Task: estimate the DFT (r2SCAN) result for Tl4O(CO3) (Cm, monoclinic).
Answer: formation energy -1.0 eV per atom

Q: What does r2SCAN+U give for Sc3CrO6 (R-3, rhombohedral) (calculated at 600 K)?
A: The median heat-carrier MFP is 25 nm, the median heat-carrier speed is 4.4 km/s and the median phonon scattering time for heat-carrying modes is 5.5 ps.

Q: What does DFT (r2SCAN) give for Mn3Fe5 (Pmm2)?
A: The d ln M/d ln V is 0.84 and the bulk modulus is 108 GPa.

Q: What does DFT (r2SCAN) give for CaAgGe (Pnma, orthorhombic)?
A: The number of electrons in occupied 4d states per Ag atom is 9.8, the band center ε_4d − EF of occupied Ag states is -5.24 eV, the number of electrons in occupied 4s states per Ge atom is 1.6, the band center ε_4s − EF of occupied Ge states is -8.45 eV, the number of electrons in occupied 4p states per Ge atom is 3.7 and the band center ε_4p − EF of occupied Ge states is -2.35 eV.